First-principles data

According to DFT-LDA, cubic B1 Rh3 Zr1 [Pm-3m, no. 221] has an enthalpy of formation of -0.7 eV per atom.
According to r2SCAN meta-GGA, N substituting for C (next to 4 W) in W2TiSiC4 [P3m1] (1 in 16) (remark: doubtful: the average over energy may be far from the value at the Fermi level itself, and can even change the other way) has a DOS within ~0.4 eV of EF of 0.392 states/eV per atom.
According to DFT (PBEsol), orthorhombic ordered Si₀.₅Ge₀.₁₂₅Sn₀.₃₇₅ [Cmm2, no. 35] (under biaxial strain of +4.5% in the (001) plane) has a softest optical mode frequency at q = 0 (negative if unstable) of 56.95 1/cm.
According to r²SCAN+rVV10 with HSE06 band edges, TiO₂(112) [I4₁/amd] on MgIn₂S₄(100) has a VBM of TiO₂ relative to MgIn₂S₄ of -1.28 eV and a CBM of TiO₂ relative to MgIn₂S₄ of -0.41 eV.
At the r²SCAN+U level, triclinic B2 Fe1 Mn1 O6 [P-1, no. 2] shows a boron electric field gradient (Vzz) of 2.76 ×10²¹ V/m², a quadrupole asymmetry parameter for boron of 0.16, a size of the B NMR quadrupolar coupling CQ of 2.71 MHz and a highest pure quadrupole resonance frequency of boron of 1.36 MHz.
At the r2SCAN meta-GGA level, hexagonal Mn1 Ni3 [P6₃/mmc, no. 194] shows a Ni–Ni nearest-neighbor distance of 2.46 angstrom and a distance between the nearest manganese and nickel atoms of 2.52 angstrom.
According to r2SCAN meta-GGA, half-Heusler HfRhSb (T = 600 K) has a phonon frequency below which 50% of the heat is carried of 77 1/cm and a phonon frequency below which 90% of the heat is carried of 148 1/cm.
At the r²SCAN+rVV10 level, wurtzite-derived Mg₂PN₃ shows a 50th-percentile optical transition energy of 9.893 eV.
According to r2SCAN meta-GGA, monoclinic Be2 Mg1 S3 [Cc, no. 9] has a refractive index for light polarized at θ = 49° from z and φ = 180° from x of 2.130, an index of refraction for b-polarized light of 2.132 and a refractive index for light polarized at θ = 41° from z and φ = 0° from x of 2.137.
According to HSE06 hybrid DFT, interstitial C in amorphous HfAl2O5 (mean over sites) (remark: this method missed its lab check; a learned potential made the glass; only 3 of 6 sites gave a value) has an unrelaxed charge transition level from E_VBM, +2 → +3 in the +2 geometry of -0.28 eV and a vertical defect level below Ec, charge state +2 to +3 of 6.10 eV.
According to MACE-MPA-0+D3(BJ) (machine-learned potential), TeAs2 [P-3m1] (+1.5% uniaxial strain along [1-100]) has a strain energy per atom of 0.847 meV atom⁻¹ and an applied uniaxial stress (σ > 0 for tension) of 0.747 GPa.
According to r2SCAN meta-GGA, hexagonal Al6 La2 Zn3(0001) surface [P-62m, no. 189] has a surface energy of 1.3 J m⁻².
At the r2SCAN meta-GGA level, wurtzite zinc monoxide [P6₃mc, no. 186] (uniaxially strained by +1% along [1-100], zero transverse strain) shows a softest optical mode frequency at q = 0 (negative if unstable) of 93.27 1/cm.
At the r2SCAN meta-GGA level, the (111) surface of Ni2Zn3Ge [Fd-3m] (ending in 3 Zn over 3 Ni) shows an electron work function of 4.5 eV.
At the r2SCAN meta-GGA level, monoclinic Ba1 Ho1 Li3 O4 [P2₁/m, no. 11] shows a crystal density of 5.16 g/cm3 and a decomposition energy (negative if stable) of 65 meV atom⁻¹.
At the r2SCAN meta-GGA level, monoclinic Ba2 In3 Ir2 Sn1 [Cm, no. 8] shows a Ba 5d projected DOS at the Fermi level (states/eV per Ba atom) of 0.32, an Ir 5d projected DOS at the Fermi level (states/eV per Ir atom) of 0.49, an In 5s projected DOS at the Fermi level (states/eV per In atom) of 0.049, an In 5p projected DOS at the Fermi level (states/eV per In atom) of 0.38, a Sn 5s projected DOS at the Fermi level (states/eV per Sn atom) of 0.034 and a Sn 5p projected DOS at the Fermi level (states/eV per Sn atom) of 0.41.
At the HISS+SOC level, the (100) surface of K2NaSbO4 [I-4] (6.1 Å film) (remark: doubtful: it includes the strain energy of another functional's geometry) shows a surface energy of 0.3 J m⁻².
According to r2SCAN meta-GGA, tetragonal Cr5 Ir1 [P4/mmm, no. 123] has a N(EF) with SOC of 0.77 per eV per atom and a SOC-corrected cohesive energy of 3.95 eV per atom.
At the r²SCAN+rVV10 shifted to the HSE06 gap level, BiIn2GaSe6 [C2/c] shows a calculated blueshift of the absorption onset from the bandgap of 0.33 eV, an energy at which direct absorption first reaches 10 per micrometre of 2.50 eV, a 589 nm absorption coefficient due to k-conserving transitions of 0.22 per μm and an ideal solar cell efficiency for a 0.5 μm thick absorber with direct absorption only of 16.1 %.
According to r2SCAN meta-GGA, Fe3Rh4 [I4/mmm] has a colour parameter L* of 82, an a* of 2, a CIELAB b* (+ yellow, − blue) of 2 and a CIELAB chroma C* of 3.
At the MACE-MPA-0 (machine-learned potential) level, tetragonal zircon bismuth vanadium tetraoxide (biaxially strained by +1.6% in the (001) plane, cell otherwise fixed) shows a strain energy per atom of 4.623 meV atom⁻¹ and an average of the two in-plane principal stresses (tension taken as positive) of 2.924 GPa.
According to r2SCAN meta-GGA, triclinic Cl3 Rb1 S1 [P-1, no. 2] has a r2SCAN gap without SOC of 2.39 eV.
At the r2SCAN meta-GGA level, TiVWCo [Imm2] shows a DOS within ~0.4 eV of EF of 0.664 states/eV per atom and a Γ-point frequency of the computational cell's topmost phonon branch of 326.4 1/cm.
According to r²SCAN+U, Li2MnCr(PO4)2 [P21/m] has a net magnetic moment μ of 0.0 μB/atom.
At the HSE06 + SOC level, electrons as charge carriers in beta-trisilicon tetranitride [P6₃/m, no. 176] shows a thermopower at 900 K for a doping level of 1e+18 cm⁻³ of -667 μV/K, a thermopower at 900 K for a doping level of 1e+19 cm⁻³ of -470 μV/K, a thermopower at 900 K for a doping level of 1e+20 cm⁻³ of -287 μV/K and a thermopower at 900 K for a doping level of 1e+21 cm⁻³ of -167 μV/K.
According to r2SCAN meta-GGA, monoclinic B6 C8 Mg3 [P2₁/c, no. 14] has a bulk modulus of 154 GPa.
According to r2SCAN meta-GGA, cubic Ga6 La2 Mn1 [Fm-3m, no. 225] has a bulk modulus of 70 GPa.
At the r²SCAN+U level, ScMoF6 [Fm-3m] shows a pressure derivative of the band gap of -12.1 meV/GPa, a calculated V(dE_g/dV) of 1.21 eV, a calculated aV (lowest direct gap) of 0.92 eV, a volume scaling exponent of the magnetic moment of 0.06 and a bulk modulus (K) of 101 GPa.
At the r²SCAN with HSE06 band edges level, interstitial F in monoclinic Ag2 Ba1 F6 Pd1 [C2/m, no. 12] (remark: further charges may be stable) shows a number of unpaired electrons per defect of charge 0 of 1 and a number of unpaired electrons per defect of charge -1 of 0.00.
According to r2SCAN meta-GGA, orthorhombic H2 S1 Th1 [Pmmn, no. 59] has a thorium electric field gradient (Vzz) of 19.6 ×10²¹ V/m², a quadrupole asymmetry parameter for thorium of 0.55, a size of the Th NMR quadrupolar coupling CQ of 1475 MHz, a highest pure quadrupole resonance frequency of thorium of 420 MHz, a hydrogen electric field gradient (Vzz) of -0.49 ×10²¹ V/m² and a quadrupole asymmetry parameter for hydrogen of 0.17.
At the r2SCAN meta-GGA level, monoclinic La₂Ti₂O₇ (lanthanum dititanate) [C2/m, no. 12] (T = 600 K) shows a frequency at 50% cumulative lattice thermal conductivity for 100 nm grains of 67 1/cm and a frequency at 90% cumulative lattice thermal conductivity for 100 nm grains of 363 1/cm.
According to r2SCAN meta-GGA, cubic Co1 Li1 Sn1 Ti1 [F-43m, no. 216] has a distance to the convex hull of 25 meV atom⁻¹, a cohesive energy of 3.95 eV per atom, a crystal density of 6.92 g/cm3 and a formation energy with SOC of -0.384 eV per atom.